Calculated properties

r²SCAN run on tetragonal Pd2Ge (space group P4/nmm, tetragonal) finished: σ_abs/V for a small spherical nanoparticle in water at λ = 400–700 nm = 16 μm²/μm³, σ_abs/V for a small spherical nanoparticle in water at λ = 700–1350 nm = 3.9 μm²/μm³
r²SCAN run on BaNi2Sb2 (space group I4/mmm) finished: σ_abs/V for a small spherical nanoparticle in water at λ = 400–700 nm = 23 μm²/μm³, σ_abs/V for a small spherical nanoparticle in water at λ = 700–1350 nm = 7.6 μm²/μm³
r²SCAN run on orthorhombic Nb12Pd3In (space group Pmmm, orthorhombic) finished: σ_abs/V for a small spherical nanoparticle in water at λ = 400–700 nm = 11 μm²/μm³, σ_abs/V for a small spherical nanoparticle in water at λ = 700–1350 nm = 3.0 μm²/μm³
r²SCAN run on Ta3MoMn2 (space group P4/mmm) finished: σ_abs/V for a small spherical nanoparticle in water at λ = 400–700 nm = 8.5 μm²/μm³, σ_abs/V for a small spherical nanoparticle in water at λ = 700–1350 nm = 3.8 μm²/μm³
r²SCAN run on ThCr2Si2-type PrCo2Si2 (space group I4/mmm) finished: σ_abs/V for a small spherical nanoparticle in water at λ = 400–700 nm = 17 μm²/μm³, σ_abs/V for a small spherical nanoparticle in water at λ = 700–1350 nm = 9.1 μm²/μm³
r²SCAN run on NbCuSi (space group Pnma) finished: σ_abs/V for a small spherical nanoparticle in water at λ = 400–700 nm = 12 μm²/μm³, σ_abs/V for a small spherical nanoparticle in water at λ = 700–1350 nm = 5.3 μm²/μm³
r²SCAN run on tetragonal MgV3Ru4 (space group P4/mmm, tetragonal) finished: σ_abs/V for a small spherical nanoparticle in water at λ = 400–700 nm = 6.8 μm²/μm³, σ_abs/V for a small spherical nanoparticle in water at λ = 700–1350 nm = 2.5 μm²/μm³
r²SCAN run on orthorhombic Ca2Ag4In3 (space group Cmce, orthorhombic) finished: σ_abs/V for a small spherical nanoparticle in water at λ = 400–700 nm = 25 μm²/μm³, σ_abs/V for a small spherical nanoparticle in water at λ = 700–1350 nm = 3.1 μm²/μm³
r²SCAN run on tetragonal BaAu3Sn (space group I4mm, tetragonal) finished: σ_abs/V for a small spherical nanoparticle in water at λ = 400–700 nm = 25 μm²/μm³, σ_abs/V for a small spherical nanoparticle in water at λ = 700–1350 nm = 4.5 μm²/μm³
r²SCAN run on rhombohedral Y8NSe4S3 (space group R-3m, rhombohedral) finished: σ_abs/V for a small spherical nanoparticle in water at λ = 400–700 nm = 37 μm²/μm³, σ_abs/V for a small spherical nanoparticle in water at λ = 700–1350 nm = 6.6 μm²/μm³
r²SCAN run on orthorhombic Sc3Au2Sn (space group Cmmm, orthorhombic) finished: σ_abs/V for a small spherical nanoparticle in water at λ = 400–700 nm = 17 μm²/μm³, σ_abs/V for a small spherical nanoparticle in water at λ = 700–1350 nm = 7.8 μm²/μm³
r²SCAN run on orthorhombic Ca2Pt2Cu (space group Immm, orthorhombic) finished: σ_abs/V for a small spherical nanoparticle in water at λ = 400–700 nm = 18 μm²/μm³, σ_abs/V for a small spherical nanoparticle in water at λ = 700–1350 nm = 9.1 μm²/μm³